With r2SCAN, we obtain for Ge₃P₄ (space group #215) (at 600 K) a frequency at 50% cumulative lattice thermal conductivity for 100 nm grains of 90 cm-1 and a frequency at 90% cumulative lattice thermal conductivity for 100 nm grains of 148 cm-1.
With r2SCAN, we obtain for La₄O₄SeS₂ (space group #38) (at 300 K) a frequency at 50% cumulative lattice thermal conductivity for 100 nm grains of 75 cm-1 and a frequency at 90% cumulative lattice thermal conductivity for 100 nm grains of 239 cm-1.
Calculations on GeSbP (space group #6) (at 600 K) with r²SCAN+rVV10 yield a frequency at 50% cumulative lattice thermal conductivity for 100 nm grains of 59 cm-1 and a frequency at 90% cumulative lattice thermal conductivity for 100 nm grains of 129 cm-1.
Calculations on Cs₃In₂Cl₉ (space group #167) (at 300 K) with r²SCAN+rVV10 yield a frequency at 50% cumulative lattice thermal conductivity for 100 nm grains of 28 cm-1 and a frequency at 90% cumulative lattice thermal conductivity for 100 nm grains of 73 cm-1.
With r²SCAN+U, we obtain for MnCrAsO₆ (space group #102) (at 600 K) a frequency at 50% cumulative lattice thermal conductivity for 100 nm grains of 151 cm-1 and a frequency at 90% cumulative lattice thermal conductivity for 100 nm grains of 327 cm-1.
With r2SCAN, we obtain for NdAsO4 (space group I41/a) (at 600 K) a frequency at 50% cumulative lattice thermal conductivity for 100 nm grains of 84 cm-1 and a frequency at 90% cumulative lattice thermal conductivity for 100 nm grains of 243 cm-1.
Calculations on BaPtV₂O₈ (space group #147) (at 600 K) with r2SCAN yield a frequency at 50% cumulative lattice thermal conductivity for 100 nm grains of 61 cm-1 and a frequency at 90% cumulative lattice thermal conductivity for 100 nm grains of 516 cm-1.
With r2SCAN, we obtain for silver metaantimonate (AgSbO₃) (space group #12) (at 300 K) a frequency at 50% cumulative lattice thermal conductivity for 100 nm grains of 80 cm-1 and a frequency at 90% cumulative lattice thermal conductivity for 100 nm grains of 340 cm-1.
With r2SCAN, we obtain for Al4SnS7 (space group Pmn21) (at 300 K) a frequency at 50% cumulative lattice thermal conductivity for 100 nm grains of 57 cm-1 and a frequency at 90% cumulative lattice thermal conductivity for 100 nm grains of 189 cm-1.
With r2SCAN, we obtain for lutetium dititanate (Lu₂Ti₂O₇) (space group #12) (at 600 K) a frequency at 50% cumulative lattice thermal conductivity for 100 nm grains of 65 cm-1 and a frequency at 90% cumulative lattice thermal conductivity for 100 nm grains of 443 cm-1.
Calculations on YAgW₂O₈ (space group #13) (at 300 K) with r2SCAN yield a frequency at 50% cumulative lattice thermal conductivity for 100 nm grains of 92 cm-1 and a frequency at 90% cumulative lattice thermal conductivity for 100 nm grains of 692 cm-1.
With r2SCAN, we obtain for RbGd₂CuS₄ (space group #63) (at 300 K) a frequency at 50% cumulative lattice thermal conductivity for 100 nm grains of 57 cm-1 and a frequency at 90% cumulative lattice thermal conductivity for 100 nm grains of 104 cm-1.
Calculations on hafnium titanate (HfTiO₄) (space group #1) (at 300 K) with r2SCAN yield a frequency at 50% cumulative lattice thermal conductivity for 100 nm grains of 65 cm-1 and a frequency at 90% cumulative lattice thermal conductivity for 100 nm grains of 281 cm-1.
Calculations on Co2GeS4 (space group Fd-3m) (at 600 K) with r2SCAN yield a frequency at 50% cumulative lattice thermal conductivity for 100 nm grains of 86 cm-1 and a frequency at 90% cumulative lattice thermal conductivity for 100 nm grains of 199 cm-1.
Calculations on Hg₂SnSe₄ (space group #82) (at 300 K) with r²SCAN+rVV10 yield a frequency at 50% cumulative lattice thermal conductivity for 100 nm grains of 24 cm-1 and a frequency at 90% cumulative lattice thermal conductivity for 100 nm grains of 58 cm-1.
With r2SCAN, we obtain for barium monouranate (BaUO₄) (space group #57) (at 300 K) a frequency at 50% cumulative lattice thermal conductivity for 100 nm grains of 73 cm-1 and a frequency at 90% cumulative lattice thermal conductivity for 100 nm grains of 418 cm-1.
Calculations on LuGaO3 (space group P63cm) (at 300 K) with r2SCAN yield a frequency at 50% cumulative lattice thermal conductivity for 100 nm grains of 81 cm-1 and a frequency at 90% cumulative lattice thermal conductivity for 100 nm grains of 179 cm-1.
With r2SCAN, we obtain for aluminium tantalate (AlTaO₄) (space group #14) (at 600 K) a frequency at 50% cumulative lattice thermal conductivity for 100 nm grains of 99 cm-1 and a frequency at 90% cumulative lattice thermal conductivity for 100 nm grains of 295 cm-1.
With r2SCAN, we obtain for layered perovskite Rb₂MgF₄ (at 300 K) a frequency at 50% cumulative lattice thermal conductivity for 100 nm grains of 67 cm-1 and a frequency at 90% cumulative lattice thermal conductivity for 100 nm grains of 305 cm-1.
With r2SCAN, we obtain for Cu2GaAlSe4 (space group I-42m) (at 300 K) a frequency at 50% cumulative lattice thermal conductivity for 100 nm grains of 53 cm-1 and a frequency at 90% cumulative lattice thermal conductivity for 100 nm grains of 108 cm-1.
Calculations on strontium yttrium tantalate (Sr₂YTaO₆) (space group #14) (at 300 K) with r2SCAN yield a frequency at 50% cumulative lattice thermal conductivity for 100 nm grains of 70 cm-1 and a frequency at 90% cumulative lattice thermal conductivity for 100 nm grains of 250 cm-1.
Calculations on BiAlRhO6 (space group P-31c) (at 600 K) with r2SCAN yield a frequency at 50% cumulative lattice thermal conductivity for 100 nm grains of 83 cm-1 and a frequency at 90% cumulative lattice thermal conductivity for 100 nm grains of 227 cm-1.
With r2SCAN, we obtain for MgIn2P2 (space group P63/mmc) (at 300 K) a frequency at 50% cumulative lattice thermal conductivity for 100 nm grains of 62 cm-1 and a frequency at 90% cumulative lattice thermal conductivity for 100 nm grains of 207 cm-1.
With r²SCAN+rVV10, we obtain for K₂NaAlP₂ (space group #72) (at 300 K) a frequency at 50% cumulative lattice thermal conductivity for 100 nm grains of 68 cm-1 and a frequency at 90% cumulative lattice thermal conductivity for 100 nm grains of 202 cm-1.
Calculations on MgFeCrO4 (space group P4122) (at 600 K) with r²SCAN+U yield a frequency at 50% cumulative lattice thermal conductivity for 100 nm grains of 99 cm-1 and a frequency at 90% cumulative lattice thermal conductivity for 100 nm grains of 200 cm-1.
Calculations on NiPtO4 (space group Cmmm) (at 300 K) with r²SCAN+U yield a frequency at 50% cumulative lattice thermal conductivity for 100 nm grains of 131 cm-1 and a frequency at 90% cumulative lattice thermal conductivity for 100 nm grains of 259 cm-1.
With r2SCAN, we obtain for disodium disilicate (Na₂Si₂O₅) (space group #14) (at 600 K) a frequency at 50% cumulative lattice thermal conductivity for 100 nm grains of 82 cm-1 and a frequency at 90% cumulative lattice thermal conductivity for 100 nm grains of 665 cm-1.
Calculations on MgRu₂O₆ (space group #136) (at 600 K) with r2SCAN yield a frequency at 50% cumulative lattice thermal conductivity for 100 nm grains of 109 cm-1 and a frequency at 90% cumulative lattice thermal conductivity for 100 nm grains of 302 cm-1.
With r²SCAN+U, we obtain for AlCr2VO6 (space group R3) (at 600 K) a frequency at 50% cumulative lattice thermal conductivity for 100 nm grains of 145 cm-1 and a frequency at 90% cumulative lattice thermal conductivity for 100 nm grains of 295 cm-1.
Calculations on AgScSnS₄ (space group #74) (at 300 K) with r2SCAN yield a frequency at 50% cumulative lattice thermal conductivity for 100 nm grains of 45 cm-1 and a frequency at 90% cumulative lattice thermal conductivity for 100 nm grains of 206 cm-1.
Calculations on CaSnV₂O₈ (space group #12) (at 600 K) with r2SCAN yield a frequency at 50% cumulative lattice thermal conductivity for 100 nm grains of 74 cm-1 and a frequency at 90% cumulative lattice thermal conductivity for 100 nm grains of 355 cm-1.
Calculations on Ba₃MgIr₂O₉ (space group #164) (at 300 K) with r2SCAN yield a frequency at 50% cumulative lattice thermal conductivity for 100 nm grains of 78 cm-1 and a frequency at 90% cumulative lattice thermal conductivity for 100 nm grains of 191 cm-1.